DFT results

r²SCAN run on YRhBi (P-62m, #189) finished: number of 4d electrons per yttrium atom in filled states = 2.0, centre of gravity of the occupied Y 4d states with respect to the Fermi energy = -2.59 eV, number of 4d electrons per rhodium atom in filled states = 8.5, centre of gravity of the occupied Rh 4d states with respect to the Fermi energy = -2.38 eV, number of 6s electrons per bismuth atom in filled states = 1.6, centre of gravity of the occupied Bi 6s states with respect to the Fermi energy = -11.70 eV
r²SCAN run on LaCrO4Cl (C2/m, #12) finished: number of 5d electrons per lanthanum atom in filled states = 1.1, occupied La 5d band center relative to the valence band maximum = -2.96 eV, number of 4f electrons per lanthanum atom in filled states = 0.2, occupied La 4f band center relative to the valence band maximum = -2.01 eV, number of 3d electrons per chromium atom in filled states = 3.8, occupied Cr 3d band center relative to the valence band maximum = -4.44 eV
r2SCAN+U run on Rb3La3PuO8 (R-3m) finished: number of 6d electrons per plutonium atom in filled states = 1.4, occupied Pu 6d band center relative to the valence band maximum = -2.93 eV, number of 5f electrons per plutonium atom in filled states = 4.8, occupied Pu 5f band center relative to the valence band maximum = -1.22 eV, number of 2p electrons per oxygen atom in filled states = 4.9, occupied O 2p band center relative to the valence band maximum = -2.21 eV
r²SCAN run on CaGeN2 (I-42d) finished: number of 4s electrons per germanium atom in filled states = 1.0, occupied Ge 4s band center relative to the valence band maximum = -10.41 eV, number of 4p electrons per germanium atom in filled states = 1.3, occupied Ge 4p band center relative to the valence band maximum = -3.88 eV, number of 2p electrons per nitrogen atom in filled states = 4.5, occupied N 2p band center relative to the valence band maximum = -2.24 eV
r²SCAN run on Fe3RhPd2 (Cmmm, #65) finished: number of 3d electrons per iron atom in filled states = 6.5, centre of gravity of the occupied Fe 3d states with respect to the Fermi energy = -3.41 eV, number of 4d electrons per rhodium atom in filled states = 8.4, centre of gravity of the occupied Rh 4d states with respect to the Fermi energy = -2.69 eV, number of 4d electrons per palladium atom in filled states = 9.3, centre of gravity of the occupied Pd 4d states with respect to the Fermi energy = -3.58 eV
r²SCAN run on Mg2B2O5 (P-1) finished: number of 2p electrons per boron atom in filled states = 1.1, occupied B 2p band center relative to the valence band maximum = -4.62 eV, number of 2p electrons per oxygen atom in filled states = 5.1, occupied O 2p band center relative to the valence band maximum = -2.80 eV
r2SCAN+U+rVV10 run on TlCrSnBr6 (P312, #149) finished: number of 6s electrons per thallium atom in filled states = 1.9, occupied Tl 6s band center relative to the valence band maximum = -3.99 eV, number of 6p electrons per thallium atom in filled states = 0.8, number of 3d electrons per chromium atom in filled states = 4.5, occupied Cr 3d band center relative to the valence band maximum = -2.97 eV, number of 5s electrons per tin atom in filled states = 2.0
r²SCAN run on Ti2C (R-3m) finished: number of 3d electrons per titanium atom in filled states = 2.8, centre of gravity of the occupied Ti 3d states with respect to the Fermi energy = -2.15 eV, number of 2p electrons per carbon atom in filled states = 3.4, centre of gravity of the occupied C 2p states with respect to the Fermi energy = -3.67 eV
r²SCAN run on Y3Zn2Al9 (Immm) finished: number of 4d electrons per yttrium atom in filled states = 2.4, centre of gravity of the occupied Y 4d states with respect to the Fermi energy = -2.33 eV, number of 3d electrons per zinc atom in filled states = 9.9, centre of gravity of the occupied Zn 3d states with respect to the Fermi energy = -8.06 eV, number of 3p electrons per aluminum atom in filled states = 2.3, centre of gravity of the occupied Al 3p states with respect to the Fermi energy = -3.55 eV
r²SCAN run on La3CuZn2 (P4/mmm, #123) finished: number of 5d electrons per lanthanum atom in filled states = 2.6, centre of gravity of the occupied La 5d states with respect to the Fermi energy = -1.67 eV, number of 4f electrons per lanthanum atom in filled states = 0.2, centre of gravity of the occupied La 4f states with respect to the Fermi energy = -1.10 eV, number of 3d electrons per copper atom in filled states = 9.7, centre of gravity of the occupied Cu 3d states with respect to the Fermi energy = -3.01 eV
r²SCAN run on Sr2Pt3CuSb4 (P-4m2, #115) finished: number of 5d electrons per platinum atom in filled states = 9.2, centre of gravity of the occupied Pt 5d states with respect to the Fermi energy = -3.60 eV, number of 3d electrons per copper atom in filled states = 9.8, centre of gravity of the occupied Cu 3d states with respect to the Fermi energy = -2.96 eV, number of 5s electrons per antimony atom in filled states = 1.7, centre of gravity of the occupied Sb 5s states with respect to the Fermi energy = -9.81 eV
r2SCAN+rVV10 run on BaSb2F8 (C2/m, #12) finished: number of 2p electrons per fluorine atom in filled states = 5.7, occupied F 2p band center relative to the valence band maximum = -3.43 eV